{"formula": "CoNi3Si4", "sg": "Pm", "xc": "DFT (r2SCAN)", "partial DOS of Co 3d states at EF per eV and Co atom": 0.46, "partial DOS of Ni 3d states at EF per eV and Ni atom": 0.24, "partial DOS of Si 3p states at EF per eV and Si atom": 0.14}
{"formula": "Hf3SiC (011) surface", "sg": "Cmcm", "xc": "DFT (r2SCAN)", "surface energy per unit area [J m-2]": 2.2}
{"formula": "La3BiSn4O14", "sg": "R-3m", "xc": "r2SCAN shifted to the HSE06 gap", "n⊥c (λ = 589 nm)": 2.10, "nc(589 nm)": 2.08}
{"formula": "Y3ScSb2", "sg": "Ibam", "xc": "r2SCAN+rVV10", "magnetization M [μB/atom]": 0.1}
{"formula": "BaAl2As2O7", "sg": "R32", "xc": "DFT (r2SCAN)", "Ba 5p orbital occupancy per atom": 5.9, "occupied Ba 5p band centre relative to the VBM [eV]": -10.87, "Al 3p orbital occupancy per atom": 0.7, "occupied Al 3p band centre relative to the VBM [eV]": -3.50, "As 4s orbital occupancy per atom": 1.3, "occupied As 4s band centre relative to the VBM [eV]": -6.46}
{"formula": "Sn4AsI5", "sg": "C2/m", "xc": "DFT (r2SCAN)", "lowest q = 0 optical phonon frequency ν_opt (minus sign if imaginary) [1/cm]": -45.40}
{"formula": "Sr2PdPt4Ga3", "sg": "P-4m2", "xc": "DFT (r2SCAN)", "imaginary part of the dielectric constant due to interband transitions at 3 eV": 11, "imaginary part of the dielectric constant due to interband transitions at 5 eV": 5.5}
{"formula": "CuBSSe", "sg": "I212121", "xc": "hybrid DFT (HSE06)", "calculated minimum direct band gap [eV]": 2.583}
{"formula": "Cd3HgZn2Te6", "sg": "P3m1", "xc": "SevenNet-0+D3(BJ) (machine-learned potential)", "lowest q = 0 optical phonon frequency ν_opt (minus sign if imaginary) [1/cm]": 14.31}
{"formula": "CuMg2GaS4", "sg": "I-42m", "case": "conduction-band electrons", "xc": "r2SCAN with spin–orbit coupling", "Seebeck coefficient (1e+18 cm⁻³ doping, 900 K) [μV/K]": -471, "Seebeck coefficient (1e+19 cm⁻³ doping, 900 K) [μV/K]": -278, "Seebeck coefficient (1e+20 cm⁻³ doping, 900 K) [μV/K]": -129}
{"formula": "ZrSiO4", "sg": "I41/amd", "case": "vacancy of O next to a vacancy of Si", "xc": "DFT (r2SCAN)", "remark": "v_O–v_Si(+2) can rearrange into a lower defect; the host may rearrange around v_O–v_Si(+2); v_O–v_Si can rearrange into a lower defect; v_Si(0) can rearrange into a lower defect; the host may rearrange around v_Si(0); v_Si can rearrange into a lower defect", "pair binding energy (isolated defects minus complex) for (V_O-V_Si)²⁺ from V_O²⁺ + V_Si⁰ [eV]": 3.19}
{"formula": "Bi(HSeO3)(SeO3)", "sg": "Cmc21", "xc": "r2SCAN+rVV10", "effective electron mass in the a direction [m0]": 1.2, "electron effective mass along b [m0]": 1.6, "electron mass parallel to the c-axis [m0]": 3.2}